Calculated properties

Calculations on Ru2Ho3Ge3 (Cmcm, no. 63) with r2SCAN meta-GGA yield a mean interband ε″ (800–2500 nm) of 26.

Calculations on Ca2Ir3PtSn4 (P-4m2) with r2SCAN meta-GGA yield an interband ε2 at 3 eV of 8.3 and an interband ε2 at 5 eV of 6.4.

With GGA-PBEsol, we obtain for NbZr5C5 (C2/m, no. 12) (remark: without LO-TO splitting) an ω_max(Γ) of 609 cm^-1.

With r2SCAN+rVV10 with HSE06 band edges, we obtain for the hexagonal BN(0001)/tetragonal TeO2(101) heterointerface a hole barrier from BN into TeO2 of 0.32 eV and an electron barrier from TeO2 into BN of 1.71 eV.

Calculations on Ru3Ta2Ti (P4/mmm, no. 123) with r2SCAN meta-GGA yield a Ti 3d projected DOS at the Fermi level (states/eV per Ti atom) of 0.48, a Ta 5d projected DOS at the Fermi level (states/eV per Ta atom) of 1.02 and a Ru 4d projected DOS at the Fermi level (states/eV per Ru atom) of 0.63.

With r2SCAN meta-GGA, we obtain for ScPd4Ga2Al (R-3m) a number of electrons in occupied 4p states per Ga atom of 2.3, a gallium 4p band centre (filled states only, Fermi level at zero) of -3.61 eV, a number of electrons in occupied 3p states per Al atom of 2.1 and an aluminum 3p band centre (filled states only, Fermi level at zero) of -4.36 eV.

Calculations on Co2WNb2Ti (I4mm, no. 107) ((001) biaxial strain, ε = +3%) with r2SCAN+SOC yield a density of states within about 0.4 eV of the Fermi energy of 1.093 states/eV per atom.

Calculations on the point defect H_{i} in Ag2GeTeS2 (Imm2, no. 44) with r2SCAN+rVV10 with HSE06 band edges yield a transition level (1−/1+) above Ev of 0.82 eV and a transition level (1−/1+) below Ec of 0.17 eV.

Calculations on Ce2Cs2SeS3 (P3m1, no. 156) with r2SCAN+rVV10 yield a Bader volume averaged over Cs sites of 37.5 Å3, a Bader volume averaged over Ce sites of 21.1 Å3, a Bader volume averaged over Se sites of 37.9 Å3 and a Bader volume averaged over S sites of 34.2 Å3.

With r2SCAN+rVV10, we obtain for tetragonal AgGaS2(110)/tetragonal MgSiAs2(110) a work of separation W_sep of 1.51 J m-2, a minimum film–substrate interatomic distance of 2.20 Å and an interface dipole energy of 0.29 eV.

With r2SCAN meta-GGA, we obtain for Ca3Sr6Ba2 (R-3m, no. 166) a cell volume per atom of 54.7 Å3/atom.

With Boltzmann equation in the hybrid HSE06, with Zn's mass set to 24.3, we obtain for ZnB2O4 (I-4, no. 82) (temperature: 300, grain: 20, mass of: Zn, mass: 24.3) an average lattice thermal conductivity at 300 K from the Boltzmann transport equation (HSE06, mass of one element changed) of 42.33 W m⁻¹ K⁻¹, a lattice thermal conductivity along the most conductive direction at 300 K from the Boltzmann transport equation (HSE06, atomic mass of one element changed) of 42.93 W m⁻¹ K⁻¹, a smallest eigenvalue of κ_lat (HSE06, phonon BTE, T = 300 K, one element's mass altered) of 42.04 W m⁻¹ K⁻¹, a HSE06 BTE anisotropy factor of κ_lat (max/min over directions) at T = 300 K with the mass of one atomic species changed of 1.02, a mean lattice thermal conductivity κl at 300 K from HSE06 Boltzmann transport, with all elements monoisotopic and one assigned a different mass of 43.34 W m⁻¹ K⁻¹ and a phonon ⟨Γ/ω⟩ at 300 K (HSE06, BTE, modified mass for one element) of 0.78 %.

With DD-RSH-CAM, we obtain for the point defect v_{O} in NbTaLi2O6 (R3, no. 146) (Wyckoff site 9b, x = 0.05, y = 0.34, z = 0.78) (remark: further charges may be stable) a double donor level (1+/2+) above Ev of 5.07 eV, a double donor level (1+/2+) below Ec of 1.24 eV, a donor level (0/1+) above Ev of 5.25 eV and a donor ionization energy (0/1+) of 1.06 eV.

With r2SCAN meta-GGA, we obtain for alpha-PbO2-type MgF2 an electron-phonon contribution to the band gap temperature coefficient at 300 K (fixed lattice) of -1.41 meV/K, a zero-point vibrational correction to the bandgap without lattice expansion of -969 meV and a phonon-induced band gap shift at 300 K (fixed lattice, including zero-point motion) of -1179 meV.

Calculations on the chalcopyrite CuAlTe2(001)/cubic InP(100) heterointerface, lattice match 2 with r2SCAN+rVV10 with dielectric-dependent hybrid r2SCAN band edges (remark: not checked against measurements) yield a hole barrier from CuAlTe2 into InP of 0.79 eV and an electron barrier from InP into CuAlTe2 of 1.49 eV.

Calculations on V2SrO5 (Pmmn, no. 59) with r2SCAN+U yield a root-mean-square displacement of oxygen atoms along a at 298 K of 0.087 Å, an RMS atomic displacement (O, b axis, 298 K) of 0.088 Å and a u_rms of O along c at 298 K of 0.106 Å.